Computed values

At the r2SCAN+U level, CrCsO4Sr (P21/m) shows a Cr local moment of 0.76 Bohr magnetons.